HSE run on Co₄La₂SiGeN₂ in Amm2, ISPIN = 1 (remark: doubtful: it includes the strain energy of another functional's geometry) finished: energy relative to the ferromagnetically initialized state = 503.8 meV per Co atom